HSE predicts that potassium metasilicate [Cmcm, orthorhombic] has a unit cell volume (Z = 4) of 402.2 Å³.

MS2 predicts that SnTi3 [Pm-3m, cubic] has a unit cell volume of 70.86 Å³ and a number of formula units Z of 1.

r2SCAN+U gives PbNiO3 [R-3] a unit cell volume (hexagonal axes, 30 atoms) of 360.3 Å³ and a volume per atom of 12.01 Å³.

r²SCAN predicts that Co2S6Ta9 [P-62m, hexagonal] has a unit cell volume of 302.9 Å³ and a number of atoms in the cell of 17.

SevenNet-0 (machine-learned potential) gives Fe3SSe3 [R-3m, rhombohedral] a unit cell volume (hexagonal axes) of 730.6 Å³, a number of formula units Z of 6 and a volume per atom of 17.40 Å³.

r²SCAN gives insizwaite (platinum dibismuthide) a unit cell volume of 310.2 Å³ and a number of formula units Z of 4.

r2SCAN+U predicts that Ce2Br5 [P21/m] has a unit cell volume of 459.8 Å³, a number of atoms in the cell of 14 and a volume per atom of 32.84 Å³.

PBE+U predicts that Li2WNi3O8 [P63mc] has a unit cell volume (Z = 2) of 287.6 Å³ and a volume per atom of 10.27 Å³.

r²SCAN gives W3Fe4Ga [Pmmm] a unit cell volume of 107.7 Å³ and a number of atoms in the cell of 8.

r2SCANh predicts that CaC2-type lutetium dicarbide has a unit cell volume of 76.44 Å³ and a number of atoms in the cell of 6.

HSE predicts that FeInAl2 [I4/mmm] (remark: doubtful) has a unit cell volume of 134.7 Å³ and a number of formula units Z of 2.

HSEsol gives Cu4HfYZr6 [I4mm, tetragonal] a unit cell volume of 464.9 Å³, a number of formula units Z of 2 and a volume per atom of 19.37 Å³.

HSE06+D3 gives Sr3Fe2O5 [Immm] a unit cell volume (Z = 2) of 280.6 Å³.

r²SCAN gives Al5Ca2Cu5 [Pmmm, orthorhombic] a unit cell volume (Z = 1) of 197.8 Å³ and a volume per atom of 16.48 Å³.

SevenNet-0 (machine-learned potential) predicts that Ni2PdPtSi4 [Pm, monoclinic] has a unit cell volume of 109.5 Å³, a number of atoms in the cell of 8 and a volume per atom of 13.69 Å³.

r²SCAN gives HfMo3N4 [I4/mmm] a unit cell volume of 167.7 Å³ and a number of formula units Z of 2.